According to r2SCAN, Co2Si3 (No. 164) has a lattice parameter along the a axis of 3.805 Å, a c lattice constant of 4.611 Å, a crystal density of 5.806 g/cm^3 and a mean nearest-neighbor separation of 2.264 Å. At the r2SCAN level, AlMn2NiLi2O8 (No. 12) shows an average volume per atom of 9.3 Å3/atom. According to HSE06, a neutral hydrogen interstitial in Ge4Si11C (No. 8) (32-atom cell, from the pure elements) (remark: doubtful: it includes the strain energy of another functional's geometry) has an energy of formation of -0.34 eV. At the r2SCAN level, Mo6W5Zr (No. 71) shows an ω_p of 5.91 eV, a v_F,rms of 7.12 ×10⁵ m/s, a ρλ of 10.8 ×10⁻¹⁶ Ω m², a smallest principal plasma frequency of 5.67 eV, a highest plasma frequency ω_p in any direction of 6.09 eV and a ρ × λ (best axis) of 10.1 ×10⁻¹⁶ Ω m². According to r2SCAN+rVV10 with HSE06 band edges, O on S's site in 2H-WS2 (P63/mmc) (in the growth that favours it most) has a defect formation energy at the valence band maximum (q = 0) of 0.46 eV. According to r2SCAN+U+rVV10, FeCuI4 (No. 82) has an average Bader charge of Cu of 0.42 e, an average Bader charge of Fe of 1.11 e and an average Bader charge of I of -0.38 e. At the r2SCAN level, SnPbSc2O6 (No. 146) (+2% biaxial strain in the (0001) plane) shows a wavenumber of the lowest-lying optical phonon at the Brillouin zone centre (negative if imaginary) of 77.61 cm-1. At the r2SCAN+rVV10 with HSE06 band edges level, the NaF(100) (Fm-3m)/Si2N2O(110) (Cmc21) heterojunction shows a valence band offset of NaF with respect to Si2N2O of -3.07 eV and a conduction band offset of NaF with respect to Si2N2O of -0.885 eV. At the r2SCAN level, CsBaSr2Ge4 (Cmm2) (remark: the magnetic order is undecided) shows a max. atomic moment of 0.03 Bohr magnetons, a μ_0M_s of 0.01 T and an abs(P(E_F)) of 6 %. According to r2SCAN+rVV10, InAuBa2Te5 (No. 36) has a total DOS at the Fermi energy calculated with SOC of 0.18 per eV per atom. According to HSE06, K3BeH5 (I4/mcm) has a calculated direct gap E_g^dir of 5.02 eV and a calculated band gap in the presence of spin-orbit coupling of 5.01 eV. At the r2SCAN level, Hg2Cd3Te5 (No. 44) shows a wavenumber of the lowest-lying optical phonon at the Brillouin zone centre (negative if imaginary) of 18.91 cm-1, a mean κ_lat (T = 300 K) of 1.184 W/m·K and an isotropic average of the lattice thermal conductivity tensor at 300 K in the absence of isotopic disorder of 1.188 W/m·K.